* Mo2Ru4AgAl (R-3m, #166): MACE-MPA-0 (machine-learned potential) cell volume (hexagonal axes, Z = 3) 352.6 Å³
* yttrium hexaboride (Pm-3m, #221): r2SCAN cell volume V 68.30 Å³, number of atoms in the cell 7
* Sc4Rh8Zn2InGa (I4/mmm, #139): r2SCAN unit cell volume 488.1 Å³, number of atoms in the cell 32
* Pb3Hg3SeS5 (Cm): PET-OMAD-S (machine-learned potential) volume of the conventional unit cell 647.2 Å³, number of formula units Z 2
* MnSe2O5 (C2/c): r2SCAN+U volume of the unit cell 456.0 Å³, number of formula units Z 4
* B2 ScRu (Pm-3m, #221): PBEsol unit cell volume (Z = 1) 31.82 Å³
* Ba3Rh2Au2 (C2/m, #12): r2SCAN unit cell volume (14 atoms) 420.1 Å³
* Sn2GeSi (R3m, #160): PBEsol conventional cell volume (hexagonal axes) 348.5 Å³, number of formula units Z 3